LDA predicts that Pd3Pb in Pm-3m has a unit-cell volume of 63.93 Å³ and a number of atoms in the cell of 4. revPBE predicts that barium lead titanium oxide (Ba2PbTi3O9) in P3m1 has a unit-cell volume (15 atoms) of 205.2 Å³ and a volume per atom of 13.68 Å³.